Crystal; Space group; Theory; Result
hexagonal Ca3PtGa3Si2; P-62m; DFT (r2SCAN); "mean Ca Bader volume 13.2 Å3; mean Pt Bader volume 27.2 Å3; mean Ga Bader volume 18.4 Å3; mean Si Bader volume 27.7 Å3"
Zr2PdAu; P4/mmm; DFT (r2SCAN); "mean Zr Bader volume 15.0 Å3; mean Pd Bader volume 21.3 Å3; mean Au Bader volume 24.1 Å3"
BaBiTaO6; P-31c; DFT (r2SCAN); "mean Ba Bader volume 26.4 Å3; mean Bi Bader volume 12.9 Å3; mean Ta Bader volume 9.2 Å3; mean O Bader volume 16.8 Å3"
rhombohedral TlNiAsO4; R-3; r²SCAN+U; "mean Tl Bader volume 31.6 Å3; mean Ni Bader volume 8.5 Å3; mean As Bader volume 7.7 Å3; mean O Bader volume 14.1 Å3"